First-principles data

An Al_Zn center in BiZn₂VO₆ in P1̄ (2i site at (0.28, 0.91, 0.59), under the growth conditions most favorable for the defect) was studied in r2SCAN with HSE06 band edges (remark: further charges may be stable), where its formation energy at the VBM for charge state +1 equals -1.88 eV. Hf₃BN₂ in Immm was studied in r2SCAN, where its bulk elastic modulus equals 241 GPa. a Bi₂Se₃(0001) [R3̄m]/CaSO₄(100) [Cmcm] stack was studied in r2SCAN+rVV10, where its ideal work of separation equals 0.24 J m⁻², its shortest nearest-neighbour distance across the interface equals 3.09 Å and its interface dipole equals -0.15 eV. Within r2SCAN shifted to the HSE06 gap, Cs₂PbTa₆Cl₁₈ in R3̄ is found to have a RI (long-wavelength limit) of 2.33, an electronic dielectric constant of 5.42, a refractive index n (λ = 589 nm) of 3.97, a long-wavelength birefringence of 0.001, a birefringence at 589 nm of 0.149 and a direct optical absorption onset E_onset at 1 μm⁻¹ of 2.01 eV.